{"formula": "monolayer GeSe on Ta(111)", "xc": "r2SCAN+rVV10", "remark": "the sheet didn't stay whole", "unrelaxed interfacial cleavage energy [J m-2]": 5.56, "work function Φ of the contact [eV]": 3.90, "VL shift on addition of the two-dimensional layer [eV]": 0.935}
{"formula": "single-layer SnO in contact with Mo(111)", "xc": "r2SCAN+rVV10", "unrelaxed interfacial cleavage energy [J m-2]": 1.607, "height of the monolayer above the substrate surface [angstrom]": 2.154, "work function Φ of the contact [eV]": 4.033, "VL shift on addition of the two-dimensional layer [eV]": -0.052}
{"formula": "single-layer phosphorene in contact with Ti(11-20)", "xc": "r2SCAN+rVV10", "remark": "the sheet didn't stay whole", "unrelaxed interfacial cleavage energy [J m-2]": 8.47, "height of the monolayer above the substrate surface [angstrom]": 1.33, "work function Φ of the contact [eV]": 3.25, "VL shift on addition of the two-dimensional layer [eV]": 1.85}
{"formula": "single-layer MoSSe (Se side down) in contact with IrO2(110)", "xc": "r2SCAN+rVV10", "unrelaxed interfacial cleavage energy [J m-2]": 0.439, "height of the monolayer above the substrate surface [angstrom]": 2.442, "work function Φ of the contact [eV]": 6.060, "VL shift on addition of the two-dimensional layer [eV]": 0.088}
{"formula": "single-layer ZrS2 in contact with Td-MoTe2", "xc": "r2SCAN+rVV10", "unrelaxed interfacial cleavage energy [J m-2]": 0.252, "height of the monolayer above the substrate surface [angstrom]": 3.323, "work function Φ of the contact [eV]": 4.780, "VL shift on addition of the two-dimensional layer [eV]": 0.544}
{"formula": "monolayer PdSe2 on Au(110)", "xc": "r2SCAN+rVV10", "unrelaxed interfacial cleavage energy [J m-2]": 1.010, "height of the monolayer above the substrate surface [angstrom]": 2.083, "work function Φ of the contact [eV]": 5.002, "VL shift on addition of the two-dimensional layer [eV]": -0.260}
{"formula": "single-layer antimonene in contact with VN(100)", "xc": "r2SCAN+rVV10", "unrelaxed interfacial cleavage energy [J m-2]": 0.551, "height of the monolayer above the substrate surface [angstrom]": 3.01, "work function Φ of the contact [eV]": 3.78, "VL shift on addition of the two-dimensional layer [eV]": 0.116}
{"formula": "single-layer WSe2 in contact with Al(100)", "xc": "r2SCAN+rVV10", "unrelaxed interfacial cleavage energy [J m-2]": 0.376, "height of the monolayer above the substrate surface [angstrom]": 3.35, "work function Φ of the contact [eV]": 4.372, "VL shift on addition of the two-dimensional layer [eV]": -0.029}
{"formula": "single-layer SnSe in contact with Td-WTe2", "xc": "r2SCAN+rVV10", "unrelaxed interfacial cleavage energy [J m-2]": 0.365, "height of the monolayer above the substrate surface [angstrom]": 3.131, "work function Φ of the contact [eV]": 4.713, "VL shift on addition of the two-dimensional layer [eV]": -0.063}
{"formula": "monolayer PtSe2 on Pb(110)", "xc": "r2SCAN+rVV10", "unrelaxed interfacial cleavage energy [J m-2]": 0.528, "height of the monolayer above the substrate surface [angstrom]": 2.82, "work function Φ of the contact [eV]": 3.75}
{"formula": "monolayer MoSSe (S side down) on VS2", "xc": "r2SCAN+rVV10", "unrelaxed interfacial cleavage energy [J m-2]": 0.343, "height of the monolayer above the substrate surface [angstrom]": 3.132, "work function Φ of the contact [eV]": 5.686, "VL shift on addition of the two-dimensional layer [eV]": -0.881}
{"formula": "single-layer GaS in contact with CoSi2(110)", "xc": "r2SCAN+rVV10", "unrelaxed interfacial cleavage energy [J m-2]": 0.478, "height of the monolayer above the substrate surface [angstrom]": 2.66, "work function Φ of the contact [eV]": 5.06, "VL shift on addition of the two-dimensional layer [eV]": -0.821}
{"formula": "monolayer GaSe on Ag(110)", "xc": "r2SCAN+rVV10", "unrelaxed interfacial cleavage energy [J m-2]": 0.535, "height of the monolayer above the substrate surface [angstrom]": 2.596, "work function Φ of the contact [eV]": 4.143, "VL shift on addition of the two-dimensional layer [eV]": -0.262}